First-principles data

Ga on Be's site in zinc-blende BeSe (F-43m) (in the growth that favours it most) was studied in r²SCAN with HSE06 band edges (remark: further charges may be stable), where its E_f(q = +1, EF = E_VBM) equals -1.01 eV and its E_f(q = -1, EF = E_VBM) equals 5.30 eV.

The point defect V_Sr in GeO5Sr3 (P4/ncc) (Wyckoff position 8f (0.06, 0.94, 0.25), at the chemical potential limit most favorable to the defect) was studied in r²SCAN with HSE06 band edges, where its E_f(q = 0, EF = E_VBM) equals 3.77 eV, its E_f(q = -1, EF = E_VBM) equals 3.89 eV and its E_f(q = -2, EF = E_VBM) equals 5.20 eV.

Within r²SCAN+rVV10 with HSE06 band edges, the point defect V_Te in Ge2SeTe (R3m) (growth conditions most conducive to defect formation) is found to have an E_f(q = 0, EF = E_VBM) of 1.48 eV, an E_f(q = -1, EF = E_VBM) of 1.49 eV and an E_f(q = -2, EF = E_VBM) of 1.53 eV.

Within r²SCAN+rVV10 with HSE06 band edges, the point defect O_F in FGaTe (Pm) (lattice site 1a (0.7 0 0.79), growth environment most favourable for its incorporation) is found to have an E_f(q = +1, EF = E_VBM) of -0.03 eV, an E_f(q = 0, EF = E_VBM) of 2.31 eV and an E_f(q = -1, EF = E_VBM) of 3.39 eV.

Within r²SCAN with HSE06 band edges, interstitial F in KLiYF5 (P21/c) (in the growth that favours it most) is found to have an E_f(q = 0, EF = E_VBM) of 1.73 eV and an E_f(q = -1, EF = E_VBM) of 4.03 eV.

The point defect Li_i in alpha-O2Pb (assuming phase equilibrium with the bulk decomposition products) was studied in r²SCAN with HSE06 band edges (remark: further charges may be stable; Its formation energy is below zero at every Fermi level, so either the crystal takes up this defect in bulk, or a competing phase that would limit it isn't listed), where its E_f(q = +1, EF = E_VBM) equals -1.86 eV.

The point defect F_Se in Sc2Se2Te (Immm) (growth conditions most conducive to defect formation) was studied in r²SCAN+rVV10 with HSE06 band edges, where its E_f(q = +1, EF = E_VBM) equals 0.26 eV and its E_f(q = 0, EF = E_VBM) equals 1.58 eV.

Within r²SCAN with HSE06 band edges, the point defect V_O in Li2Mg2NO9P3 (P213) (12b (0.01, 0.89, 0.21), μi set by the competing phases the host would decompose into) (remark: further charges may be stable) is found to have an E_f(q = +2, EF = E_VBM) of -3.62 eV, an E_f(q = +1, EF = E_VBM) of -0.95 eV, an E_f(q = 0, EF = E_VBM) of 1.51 eV, an E_f(q = -1, EF = E_VBM) of 7.47 eV and an E_f(q = -2, EF = E_VBM) of 14.18 eV.

La on Ba's site in BaThBr6 (Pmma) (in the growth that favours it most) was studied in r²SCAN+rVV10 with HSE06 band edges (remark: further charges may be stable; Its formation energy is below zero at every Fermi level, so either the crystal takes up this defect in bulk, or a competing phase that would limit it isn't listed), where its E_f(q = +1, EF = E_VBM) equals -3.38 eV and its E_f(q = 0, EF = E_VBM) equals -0.15 eV.

Within r²SCAN with HSE06 band edges, the point defect V_Si in BeP4Si2Zn (I-4) (2b site (0, 0, 0.5), under growth conditions most favorable to the defect) (remark: further charges may be stable) is found to have an E_f(q = -4, EF = E_VBM) of 10.56 eV.

Within r²SCAN+rVV10 with HSE06 band edges, the point defect O_Se in Se2Si (I-42d) (growth conditions most conducive to defect formation) is found to have an E_f(q = +2, EF = E_VBM) of 1.57 eV, an E_f(q = 0, EF = E_VBM) of 0.84 eV, an E_f(q = -1, EF = E_VBM) of 4.05 eV and an E_f(q = -2, EF = E_VBM) of 6.96 eV.

Within r²SCAN with HSE06 band edges, interstitial H in NaZnPO4 (P21/c) (in the growth that favours it most) is found to have an E_f(q = +1, EF = E_VBM) of -1.70 eV, an E_f(q = 0, EF = E_VBM) of 2.99 eV and an E_f(q = -1, EF = E_VBM) of 6.46 eV.

Within r²SCAN with HSE06 band edges, the point defect H_i in O6SnSrTe (P312) (growth conditions most conducive to defect formation) is found to have an E_f(q = +1, EF = E_VBM) of -2.25 eV and an E_f(q = -1, EF = E_VBM) of 5.39 eV.

Within r²SCAN with HSE06 band edges, the point defect Pm_Sc in O6SbScTi (P-31c) (growth conditions most conducive to defect formation) is found to have an E_f(q = 0, EF = E_VBM) of 0.25 eV.

Within r²SCAN with HSE06 band edges, the point defect F_O in Rh2O3(II)-type Ga2O3 (4c position, (x, y, z) = (0, 0.95, 0.25), growth chemical potentials minimizing the defect's E_form) is found to have an E_f(q = +1, EF = E_VBM) of -3.00 eV and an E_f(q = 0, EF = E_VBM) of 1.29 eV.

Within r²SCAN+rVV10 with HSE06 band edges, Zr on Y's site in Y2Se3 (Fddd) (site 16g at 0.12 0.12 0.04, in the growth that favours it most) (remark: further charges may be stable) is found to have an E_f(q = +1, EF = E_VBM) of -1.34 eV and an E_f(q = -1, EF = E_VBM) of 2.75 eV.

The point defect V_Bi in sillenite-type Bi12O20Ti (growth conditions most conducive to defect formation) was studied in r²SCAN with HSE06 band edges, where its E_f(q = +2, EF = E_VBM) equals 2.19 eV, its E_f(q = +1, EF = E_VBM) equals 2.76 eV, its E_f(q = 0, EF = E_VBM) equals 3.88 eV and its E_f(q = -3, EF = E_VBM) equals 7.35 eV.

The point defect V_W in 3R-Se2W (growth conditions most conducive to defect formation) was studied in r²SCAN+rVV10 with HSE06 band edges (remark: further charges may be stable), where its E_f(q = +2, EF = E_VBM) equals 3.77 eV, its E_f(q = +1, EF = E_VBM) equals 3.45 eV, its E_f(q = 0, EF = E_VBM) equals 3.48 eV, its E_f(q = -1, EF = E_VBM) equals 3.98 eV, its E_f(q = -2, EF = E_VBM) equals 4.87 eV and its E_f(q = -3, EF = E_VBM) equals 6.23 eV.

Within r²SCAN with HSE06 band edges, the point defect V_Si in Al2Fe3Si3 (P-1) (Wyckoff 2i, x = 0.28, y = 0.04, z = 0.53, growth conditions giving the defect its lowest formation energy) (remark: further charges may be stable) is found to have an E_f(q = -4, EF = E_VBM) of 2.97 eV.

The point defect Sn_In in AlAs2In (R3m) (growth conditions most conducive to defect formation) was studied in r²SCAN+rVV10 with HSE06 band edges, where its E_f(q = +1, EF = E_VBM) equals -0.59 eV, its E_f(q = 0, EF = E_VBM) equals 0.78 eV and its E_f(q = -1, EF = E_VBM) equals 2.57 eV.

Within r²SCAN with HSE06 band edges, the point defect Be_B in BO9Tb3W (P63) (growth conditions most conducive to defect formation) is found to have an E_f(q = +1, EF = E_VBM) of 1.94 eV, an E_f(q = 0, EF = E_VBM) of 2.21 eV and an E_f(q = -1, EF = E_VBM) of 3.46 eV.

Within r²SCAN+rVV10 with HSE06 band edges, the point defect H_i in HgIn4P4S (R3m) (growth conditions most conducive to defect formation) is found to have an E_f(q = +1, EF = E_VBM) of 0.39 eV, an E_f(q = 0, EF = E_VBM) of 1.55 eV and an E_f(q = -1, EF = E_VBM) of 3.14 eV.

The point defect Li_Be in BeCdTe2 (I-42d) (growth conditions most conducive to defect formation) was studied in r²SCAN+rVV10 with HSE06 band edges, where its E_f(q = 0, EF = E_VBM) equals 1.09 eV and its E_f(q = -1, EF = E_VBM) equals 1.19 eV.

The point defect Mg_Al in AgAlCd2Te4 (I-42m) (growth conditions most conducive to defect formation) was studied in r²SCAN+rVV10 with HSE06 band edges, where its E_f(q = 0, EF = E_VBM) equals 1.07 eV and its E_f(q = -1, EF = E_VBM) equals 1.14 eV.